First-principles data

We ran r2SCAN+rVV10 on cesium fluoride (100) covered by hexagonal molybdenum disulfide (0001) and found that its W_sep is 0.22 J/m^2, its minimum interfacial distance is 3.66 Å and its interface dipole is 0.06 eV.